First-principles data

[MACE-MPA-0 (machine-learned potential)] Al2 C1 N1 O1 Y1 (R-3m): unit cell volume (hexagonal axes) = 445.9 Å³, number of atoms in the cell = 36
[DFT (r2SCAN)] Na3Ti14N18 (P-31m): cell volume (35 atoms) = 357.7 Å³, volume per atom = 10.22 Å³
[r2SCAN0] As1 S1 Sc1 (P4/nmm): volume of the unit cell = 107.5 Å³, number of atoms in the cell = 6
[DFT (r2SCAN)] Fe1 Ga1 Ru1 V1 (F-43m): volume of the conventional unit cell = 200.5 Å³, number of formula units Z = 4, volume per atom = 12.53 Å³
[DFT (r2SCAN)] Pt2MgGa2 (Cm): cell volume V = 167.8 Å³, number of formula units Z = 2, volume per atom = 16.78 Å³
[DFT (r2SCAN)] B1 Pd1 Zr1 (C2): volume of the conventional unit cell = 1472 Å³, number of formula units Z = 36
[PET-OMat-S (machine-learned potential)] CaEu2La3Zn3In3 (Imm2): unit-cell volume = 693.7 Å³, number of atoms in the cell = 24
[SevenNet-l3i5 (machine-learned potential)] Ba2 O9 Pb1 Ru3 (R-3m): cell volume (hexagonal axes) = 633.3 Å³, number of formula units Z = 3
[r2SCAN+rVV10] K3 Nb1 Se4 (Pnma): cell volume = 1020 Å³, number of atoms in the cell = 32
[r2SCAN+U] La2 Mn1 O6 Sr1 (Pnma): cell volume = 554.4 Å³, number of formula units Z = 4
[PBE+D3(BJ)] S4 V1 W1 (P-6m2): unit cell volume = 101.5 Å³, number of atoms in the cell = 6
[DFT-PBE] Ge2 Ni1 Pd1 (Pmc21): unit-cell volume (Z = 2) = 121.2 Å³, volume per atom = 15.15 Å³